Computed values

| Crystal | Space group | Theory | Result |
|---|---|---|---|
| Ge5SnN8 | I-4 | GGA-PBEsol | volume of the unit cell 332.1 Å³; number of atoms in the cell 28; volume per atom 11.86 Å³ |
| CoMo₂B₂ | Immm | HISS | volume of the unit cell (Z = 2) 98.44 Å³ |